Calculated properties

PET-MAD-S 1.6 (machine-learned potential) run on CsAgSnCl6 [P312] finished: unit cell volume = 311.0 Å³, number of atoms in the cell = 9
r2SCAN meta-GGA run on Ag₃B₂ [P1̄, No. 2] finished: cell volume (60 atoms) = 800.4 Å³, volume per atom = 13.34 Å³
DFT (PBEsol) run on Cd4Zn6Se3STe6 [Cm] finished: cell volume = 1108 Å³, number of atoms in the cell = 40
r2SCAN meta-GGA run on MgNiRhGe [F4̄3m, No. 216] finished: unit cell volume (Z = 4) = 213.0 Å³
PET-MAD-S 1.6 (machine-learned potential) run on CaZn₂SiGe [Cmcm, No. 63] finished: unit cell volume = 370.5 Å³, number of formula units Z = 4
r2SCAN meta-GGA run on K2Pd2Sb [P4/nmm] finished: volume of the unit cell = 361.5 Å³, number of atoms in the cell = 10
r2SCAN meta-GGA run on Sc₂Ir₂Ga₃ [C2/m, No. 12] finished: volume of the conventional unit cell = 237.4 Å³, number of formula units Z = 2
r2SCAN+rVV10 run on SiTeO₅ [Pnma, No. 62] finished: unit cell volume (Z = 4) = 321.7 Å³
DFT (PBEsol) run on IrRu₈ [C2/m, No. 12] finished: cell volume V (18 atoms) = 241.9 Å³, volume per atom = 13.44 Å³
PET-OMat-S (machine-learned potential) run on NiTa₂O₆ [P1̄, No. 2] finished: unit cell volume (27 atoms) = 348.8 Å³
HSE06+D3(BJ) run on AsSeBr [R3m, No. 160] finished: volume of the conventional unit cell (hexagonal axes, Z = 3) = 222.2 Å³
rVV10 run on HfZr4S3Se7 [P3m1] finished: volume of the unit cell = 376.2 Å³, number of atoms in the cell = 15
r2SCAN meta-GGA run on Ta₂V₃B₁₂ [C2/m, No. 12] finished: volume of the conventional unit cell = 276.8 Å³, number of atoms in the cell = 34
optB88-vdW run on InSnCu₄ [F4̄3m, No. 216] finished: unit cell volume = 378.2 Å³, number of formula units Z = 4
rVV10 run on Sc₂C [P3̄m1, No. 164] finished: unit cell volume = 54.05 Å³, number of formula units Z = 1
MACE-MPA-0 (machine-learned potential) run on BaCaTi2O6 [Fm-3m] finished: unit cell volume = 498.6 Å³, number of atoms in the cell = 40
DFT (PBE) run on PtNiSi₂ [Pmc2₁, No. 26] finished: unit cell volume = 110.1 Å³, number of formula units Z = 2
DFT (PBEsol) run on CdHg₂SSe₂ [Cmc2₁, No. 36] finished: unit cell volume = 657.6 Å³, number of atoms in the cell = 24
r2SCAN+U+rVV10 run on TlMnAuCl₆ [C2, No. 5] finished: cell volume V (18 atoms) = 511.0 Å³
r2SCAN+rVV10 run on RbYZnS3 [Cmcm] finished: volume of the unit cell = 605.3 Å³, number of formula units Z = 4
MACE-MPA-0 (machine-learned potential) run on T′-La2CuO4 [I4/mmm] finished: unit cell volume = 205.4 Å³, number of formula units Z = 2
r2SCAN meta-GGA run on Cs₂TlScF₆ [Fm3̄m, No. 225] finished: unit cell volume = 822.8 Å³, number of formula units Z = 4
DFT-LDA run on Ge4Sn3C [Pm] finished: volume of the unit cell = 186.9 Å³, number of atoms in the cell = 8
DFT (PBEsol) run on Ga₃Al₂BAs₆ [Cm, No. 8] finished: volume of the conventional unit cell = 507.8 Å³, number of atoms in the cell = 24